[r2SCAN+SOC] NaHf₂VF₁₁ (C2/m, #12): μ_orb of V (spins ∥ b) = -0.031 μ_B
[r2SCAN+SOC] WMnCo₂ (P4/mmm, #123): orbital magnetic moment of manganese with spins along c = 0.019 μ_B, orbital magnetic moment of cobalt with spins along c = 0.082 μ_B, local orbital moment on Co for spin quantisation along the a axis = 0.072 μ_B